Calculated properties

When PtCu5Ga2 [Pbam] is calculated with r2SCAN meta-GGA, the avg. Bader vol. (Pt) is 18.6 Å3, the avg. Bader vol. (Cu) is 11.7 Å3 and the avg. Bader vol. (Ga) is 12.2 Å3. When Mg2CrRh5B2 [P4/mbm] is calculated with r2SCAN meta-GGA, the Cr 3d electron count per atom (filled states) is 4.8, the DOS-weighted average of E − EF over occupied Cr 3d states is -2.01 eV, the Rh 4d electron count per atom (filled states) is 8.4, the DOS-weighted average of E − EF over occupied Rh 4d states is -2.92 eV, the B 2p electron count per atom (filled states) is 2.5 and the DOS-weighted average of E − EF over occupied B 2p states is -4.67 eV. When FeCo₂Ni [P4mm, no. 99] is calculated with DFT (PBEsol), the net spin moment is 1.6 Bohr magnetons per atom. When Rh₅ZnIn₄ [P4/mmm, no. 123] is calculated with r2SCAN meta-GGA, the ε2 at 3 eV excluding the intraband (Drude) term is 11 and the ε2 at 5 eV excluding the intraband (Drude) term is 8.2. We ran r2SCAN meta-GGA on Ba₂Pd₅Au₅ [Pmmm, no. 47] and found that its ⟨ε2^inter⟩ (800–2500 nm) is 18. When Ba₂SrIn₂As₄ [C2/m, no. 12] is calculated with r2SCAN+rVV10, the rms atomic displacement of barium per Cartesian direction at 298 K is 0.115 angstrom, the rms atomic displacement of strontium per Cartesian direction at 298 K is 0.105 angstrom, the rms atomic displacement of indium per Cartesian direction at 298 K is 0.105 angstrom and the rms atomic displacement of arsenic per Cartesian direction at 298 K is 0.104 angstrom. We ran r2SCAN+U on VSiF₆ [R3̄, no. 148] (for T = 600 K) and found that its size of cubic forces relative to harmonic forces in per cent for classical thermal motion is 20, its 100 × τ_4ph⁻¹/τ_total⁻¹ for heat-carrying modes is 28 and its off-diagonal contribution to lattice thermal conductivity in percent is 11. We ran rVV10 on carbon dioxide (CO₂) [R3̄m, no. 166] and found that its bulk modulus K is 11 GPa. Measurements on CO2 (I, Pa-3) find a bulk modulus of 6 GPa (high-pressure phase, zero-pressure value). When EuCdGeS4 [Ama2] is calculated with r2SCAN+D3 (remark: in its own antiferromagnetic order), the net spin moment is 0.0 Bohr magnetons per atom. We ran r2SCAN meta-GGA on the (103) ErFe₂Si₂ surface [I4/mmm, no. 139] (outermost layer Fe, subsurface Si) and found that its azimuthally averaged tensile surface stress is 0.6 N/m. When ScFeRuP₂ [I4̄m2, no. 119] is calculated with r2SCAN meta-GGA, the σ_abs/V for a small spherical nanoparticle in water at λ = 400–700 nm is 14 μm²/μm³ and the σ_abs/V for a small spherical nanoparticle in water at λ = 700–1350 nm is 6.3 μm²/μm³. When Pt₄Au₃Sn [I4/mmm, no. 139] is calculated with DFT (PBEsol), the lowest zone-center optical phonon frequency (negative if imaginary) is 73.52 cm-1.